DFT results

Task: estimate the HSE06 hybrid DFT result for CsF₂ (I4/mmm) (strained +3.6% in shear between [110] and [001]).
Answer: density of states within about 0.2 eV of the Fermi level 0.401 states/eV per atom, mean Fermi velocity 5.765 10⁵ m/s, energy relative to the unstrained cell 0.714 meV/atom and shear stress 0.291 GPa